First-principles data

Al<sub>4</sub>As<sub>2</sub>O<sub>9</sub> (Pbam) was studied in r2SCAN, where its lattice thermal conductivity κ<sub>a</sub> at room temperature from r2SCAN BTE calculations equals 12.68 W/(m K), its lattice thermal conductivity along the b axis at room temperature (BTE, r2SCAN) equals 16.04 W/(m K), its lattice contribution to the c-axis thermal conductivity at room temperature from Boltzmann transport theory at the r2SCAN level equals 21.44 W/(m K), its mean free path above which phonons carry half of the heat at room temperature (Boltzmann transport, r²SCAN) equals 105.4 nm, its average LTC at room temperature excluding isotope scattering, from r2SCAN Boltzmann transport calculations equals 16.78 W/(m K) and its four-phonon scattering fraction for heat-carrying modes at room temperature from the Boltzmann transport equation with r2SCAN equals 3.0 %.
Within HSE06, hafnium triselenide (Cmcm) is found to have a calculated band gap energy E<sub>g</sub> of the free-standing monolayer of 1.18 eV.